ordered Mg<sub>0.25</sub>Hg<sub>0.25</sub>Cd<sub>0.5</sub>Se (#121) was studied in r2SCAN+rVV10, where its calculated density equals 5.70 g/cm3, its energy above the convex hull of competing phases equals 18 meV atom⁻¹ and its cohesive energy per atom equals 2.78 eV/atom.
AgAu5Al (P4/mmm) was studied in r2SCAN meta-GGA, where its resistivity–mean free path product along the worst axis equals 11.4 ×10⁻¹⁶ Ω m².
YGa<sub>3</sub>O<sub>6</sub> (#146) was studied in r2SCAN meta-GGA, where its polycrystalline transverse sound velocity equals 3.560 km/s and its Θ<sub>D</sub> (elastic) equals 538.9 K.
Within r2SCAN+rVV10, NiTiTe<sub>2</sub> (#53) is found to have an imaginary part of the interband dielectric function at 0.5 eV of 18, an imaginary part of the interband dielectric function at 0.75 eV of 21, an imaginary part of the interband dielectric function at 1 eV of 12, an imaginary part of the interband dielectric function at 1.25 eV of 14, an imaginary part of the interband dielectric function at 1.5 eV of 14 and an imaginary part of the interband dielectric function at 2 eV of 15.
DyIr3B2 (P6/mmm) was studied in HSE06 hybrid DFT, where its a-axis Seebeck coefficient α<sub>a</sub> (undoped, T = 300 K) equals -5 μV/K, its a-axis Seebeck coefficient α<sub>a</sub> (undoped, T = 600 K) equals -10 μV/K, its a-axis Seebeck coefficient α<sub>a</sub> (undoped, T = 900 K) equals -14 μV/K, its intrinsic Seebeck coefficient along the c axis at 300 K equals -7 μV/K, its intrinsic Seebeck coefficient along the c axis at 600 K equals -14 μV/K and its intrinsic Seebeck coefficient along the c axis at 900 K equals -19 μV/K.
Within HSEsol, the (10-11) face of Ti<sub>2</sub>Se<sub>3</sub> (#167) (7.8 Å film) (remark: doubtful: it includes the strain energy of another functional's geometry) is found to have a γ<sub>surf</sub> of 1.1 J m-2.
Within r2SCAN meta-GGA, Cu at the Ru position (Cu<sub>Ru</sub>) in YRu<sub>4</sub>P<sub>2</sub> (#136) (1 in 16) is found to have a density of states within about 0.4 eV of the Fermi energy of 0.713 states/eV per atom.
C<sub>10</sub>H<sub>7</sub>F<sub>2</sub>N<sub>3</sub>O (#2) was studied in r2SCAN+rVV10, where its minimum C–H interatomic distance equals 1.08 Å, its minimum C–O interatomic distance equals 1.22 Å, its minimum C–N interatomic distance equals 1.32 Å, its minimum C–F interatomic distance equals 1.34 Å and its C–C nearest-neighbor distance equals 1.38 Å.